We ran r2SCAN+rVV10 on Ra3AsBr3 (#221) and found that its distance to the next valence band is 0.00 eV.
When Al substituting for Si (Al(Si)) in Co2ErSi2 (#139) (25% Al substitution) is calculated with PBEsol+DMFT, the largest lasting moment of a d shell in the paramagnet is 0.086 μB and the largest instantaneous moment of a d shell is 1.367 μB.
We ran DFT-PBEsol on CsK3Au2Sb2 (Pm) (on the lattice of CsK3Au2As2) and found that its lowest optical phonon at the zone centre (negative if imaginary) is 41.49 cm⁻¹.
We ran HSE12s on Pd3Mo (#194) and found that its lowest optical phonon at the zone centre (negative if imaginary) is 92.05 cm⁻¹.
When C3H5N9O4 (#11) is calculated with r2SCAN+rVV10, the hole mass (at 11° from [101]) is 2.9 m_e, the hole mass (along b) is 3.5 m_e and the hole mass (at 6° from [10−1]) is 18 m_e.
We ran DFT-r2SCAN on Ga2Fe3La (#191) and found that its field gradient Vzz (Ga) is -8.58 ×10²¹ V/m², its field gradient's asymmetry (Ga) is 0.64, its quadrupole coupling size (Ga) is 35.5 MHz and its highest NQR line (Ga) is 18.9 MHz.
We ran DFT-r2SCAN on BaRuN3 (Cmcm) (remark: metallic, and in good metals electrons carry most of the heat) and found that its bulk over shear modulus is 2.54, its longitudinal sound speed is 4.88 km/s, its transverse sound speed is 2.48 km/s, its mean sound speed is 2.78 km/s, its Debye temperature is 328 K and its minimum lattice thermal conductivity is 0.86 W/(m K).
We ran DFT-r2SCAN on the neutral Sr vacancy (V(Sr)) in CrB-type strontium monosilicide (#63) (strontium-rich environment) and found that its unrelaxed formation energy is 2.26 eV.
When UAg2Cs2Se4 (#12) is calculated with r2SCAN+rVV10 shifted to the HSE06 gap, the computed onset above band gap is 0.48 eV, the onset of direct absorption at 10 per μm is 2.76 eV, the direct absorption at 589 nm is 0.097 per μm and the efficiency of an ideal solar cell 0.5 μm thick by direct absorption is 11.1 %.
When SnNi2Sr (#166) is calculated with DFT-r2SCAN, the reflectance (450 nm) is 49 %, the reflectance (550 nm) is 45 %, the reflectance (633 nm) is 41 % and the reflectance (650 nm) is 42 %.
When SnZnNi (#216) is calculated with DFT-r2SCAN (remark: metallic, and in good metals electrons carry most of the heat), the bulk over shear modulus is 2.70, the longitudinal sound speed is 4.53 km/s, the transverse sound speed is 2.25 km/s, the mean sound speed is 2.53 km/s, the Debye temperature is 293 K and the minimum lattice thermal conductivity is 0.76 W/(m K).
When n-type carriers in PdMgLa2O6 (#14) is calculated with HSE06 with spin–orbit coupling, the Seebeck coefficient at 300 K (doping 1e+18 per cm³) is -642 μV/K, the Seebeck coefficient at 300 K (doping 1e+19 per cm³) is -444 μV/K, the Seebeck coefficient at 300 K (doping 1e+20 per cm³) is -251 μV/K and the Seebeck coefficient at 300 K (doping 1e+21 per cm³) is -91 μV/K.
When Nb5EuK2O15 (#55) is calculated with DFT-r2SCAN, the electron mass (along c) is 9.5 m_e.
When Y6NSe3S2 (#12) is calculated with DFT-r2SCAN, the absorption of a small sphere in water (400 to 700 nm) is 35 μm²/μm³ and the absorption of a small sphere in water (700 to 1350 nm) is 6.4 μm²/μm³.
When a S-on-B antisite (S(B)) in CuBSeS (#9) is calculated with DFT-HSE06, the transition level above valence band (+1/0) is 0.22 eV, the transition level below conduction band (+1/0) is 2.16 eV, the transition level above valence band (0/-1) is 0.62 eV, the transition level below conduction band (0/-1) is 1.76 eV, the transition level above valence band (-1/-2) is 1.78 eV and the transition level below conduction band (-1/-2) is 0.59 eV.
When Ir2TiSc (#123) is calculated with DFT-r2SCAN, the bulk modulus is 200 GPa.
We ran HSEsol on NbS (niobium(II) sulfide) (#194) (wurtzite-type initial configuration) (remark: doubtful) and found that its density of states within about 0.2 eV of the Fermi level is 0.777 states/eV per atom.
We ran r2SCAN+U shifted to the HSE06 gap on NbMnCa2O6 (#11) and found that its refractive index at 589 nm (at 26° from c) is 2.18, its refractive index at 589 nm (at 30° from a) is 2.26 and its refractive index at 589 nm (along b) is 2.36.
We ran a dielectric-dependent hybrid with spin–orbit coupling on a LaxY1−xScO3 (x = 0.5)/LaAlxSc1−xO3 (x = 0.5) heterostructure, coherently strained to (001)-oriented La0.5Y0.5ScO3 and found that its hole barrier from the first layer into the second is -0.024 eV, its computed first layer's gap is 6.313 eV and its computed second layer's gap is 6.240 eV.
We ran DFT-r2SCAN on WZn3PrN5 (#33) and found that its formation energy is -0.59 eV/atom.
We ran r2SCAN+rVV10 shifted to the HSE06 gap on C17H14NOP (#2) and found that its onset of direct absorption at 1 per μm is 3.74 eV, its computed onset above band gap is 0.11 eV, its onset of direct absorption at 10 per μm is 3.79 eV, its direct absorption at 589 nm is 0.00 per μm and its efficiency of an ideal solar cell 0.5 μm thick by direct absorption is 0.4 %.
We ran DFT-r2SCAN on RuK2OF4 (#55) and found that its energy above hull is 0.0 meV/atom, its cohesive energy is 4.22 eV/atom and its density is 3.69 g/cm³.
When ScZr2Sn (Cmcm) is calculated with DFT-r2SCAN, the plasma frequency is 2.05 eV, the rms Fermi velocity is 3.13 ×10⁵ m/s, the resistivity times mean free path is 39.6 ×10⁻¹⁶ Ω m², the lowest plasma frequency is 0.99 eV, the highest plasma frequency is 2.71 eV and the resistivity times mean free path along best axis is 24.8 ×10⁻¹⁶ Ω m².
We ran HISS+SOC on AlSc2 (#139) and found that its volume is 21.3 Å³/atom.
We ran DFT-r2SCAN on Ti4Y2Ba6O17 (#194) and found that its distance to the next valence band is 0.00 eV.
When δ-Al3Ni2 is calculated with DFT-r2SCAN, the resistivity times mean free path along worst axis is 20.9 ×10⁻¹⁶ Ω m².
When HgKBr3 (#221) (lattice parameters set to TlHgBr3 values) is calculated with DFT-r2SCAN, the density of states within about 0.2 eV of the Fermi level is 0.145 states/eV per atom.
We ran r2SCAN+rVV10 on C12H10Cl2N2O2 (#2) and found that its electrons per atom (filled shells, N 2p) is 3.1, its band centre from the valence band top (filled shells, N 2p) is -4.29 eV, its electrons per atom (filled shells, Cl 3p) is 5.1 and its band centre from the valence band top (filled shells, Cl 3p) is -3.20 eV.
We ran DFT-HSE06 on K substituting for Ba (K(Ba)) in Ga4CaBaO8 (#44) (remark: further charges may be stable) and found that its transition level above valence band (0/-1) is 0.90 eV and its transition level below conduction band (0/-1) is 4.03 eV.
When the (0001) surface of MgYBa2Sb3 (#194) is calculated with DFT-r2SCAN (remark: may be polar), the surface energy is 0.60 J/m2.
When HfSrP2 (#160) is calculated with DFT (LDA), the density of states within about 0.4 eV of the Fermi level is 0.201 states/eV per atom.
We ran DFT-HSE06 on the (102) surface of BaCuSF (barium copper sulfide fluoride) (#129) (CuF termination above Ba, from the bulk band edges) and found that its surface ionization energy is 3.86 eV.